Mn3Mg2O8 in R-3m by r2SCAN => unit cell volume (hexagonal axes, Z = 3) 420.8 Å³